Calculated properties

* HgCrO4 [P21/c]: DFT (r2SCAN) volume of the unit cell (24 atoms) 346.6 Å³
* Au2SbSe [R-3m, No. 166]: PET-MAD-S 1.6 (machine-learned potential) volume of the unit cell (hexagonal axes, 12 atoms) 262.1 Å³
* ordered TiSi0.5Ge0.5 [Pmmm, No. 47]: DFT-PBE volume of the unit cell (4 atoms) 61.80 Å³
* Ga4Al2As3P3 [P1, No. 1]: MACE-MPA-0 (machine-learned potential) volume of the unit cell 266.9 Å³, number of atoms in the cell 12, volume per atom 22.24 Å³
* CuSnBi [P63mc]: DFT-PBEsol volume of the unit cell (Z = 2) 143.4 Å³, volume per atom 23.90 Å³
* ScMgHf [P-3m1]: DFT (r2SCAN) volume of the unit cell 140.4 Å³, number of atoms in the cell 6, volume per atom 23.40 Å³
* TaCuAu2 [P4mm]: DFT (r2SCAN) volume of the unit cell (4 atoms) 64.24 Å³, volume per atom 16.06 Å³
* intermetallic Ti3Ga [Pmmn, No. 59]: r²SCAN+SOC volume of the unit cell 129.8 Å³, number of atoms in the cell 8, volume per atom 16.23 Å³
* SrLaTaVO6 [Pc, No. 7]: r²SCAN+U volume of the unit cell 257.6 Å³, number of formula units Z 2
* intermetallic Ag9Li [P4/mmm, No. 123]: hybrid DFT (HSE06) (remark: doubtful: it relaxed to a cell whose proportions differ from the given one's by over 8%) volume of the unit cell 174.2 Å³, number of formula units Z 1
* magnesium copper zinc oxide MgCuZn3O5 [Imm2, No. 44]: hybrid DFT (HSE06) volume of the unit cell (Z = 2) 237.6 Å³, volume per atom 11.88 Å³
* cadmium aluminum indium oxide Cd2AlIn3O8 [R-3m, No. 166]: hybrid DFT (HSE06) volume of the unit cell (hexagonal axes) 544.0 Å³, number of formula units Z 3, volume per atom 12.95 Å³
* tantalum antimonide TaSb2 [C2/m, No. 12]: DFT (r2SCAN) volume of the unit cell 272.9 Å³, number of formula units Z 4, volume per atom 22.74 Å³
* Ca3CTe [P4/mbm]: DFT (r2SCAN) volume of the unit cell (10 atoms) 251.6 Å³
* BeHg2SSe2 [Imm2, No. 44]: PET-OMAD-S (machine-learned potential) volume of the unit cell 277.0 Å³, number of atoms in the cell 12
* InAl4AsPSb3 [Cm, No. 8]: PET-OMat-S (machine-learned potential) volume of the unit cell 553.1 Å³, number of atoms in the cell 20